CaLa2Mg3 (P4/mmm), dilute Mn solute by DFT (r2SCAN) (remark: it replaces Mg; with a chemical potential of -0.23 eV for the replaced atom) -> heat of solution ΔH_sol from the pure element 0.29 eV
gupeiite (triiron silicide), dilute-limit P incorporation by DFT (r2SCAN) (remark: it replaces Si; with a chemical potential of -0.62 eV for the replaced atom) -> heat of solution ΔH_sol from the pure element -0.34 eV
CuGe2Zr (P4/nmm), dilute-limit Sb incorporation by DFT (r2SCAN) (remark: it replaces Ge; with a chemical potential of -0.12 eV for the replaced atom) -> heat of solution ΔH_sol from the pure element -0.06 eV
Nb4CuSi (P4/mcc), dilute B solute on Si's site by DFT (r2SCAN) (remark: with a chemical potential of -1.97 eV for the replaced atom) -> heat of solution ΔH_sol from the pure element -1.25 eV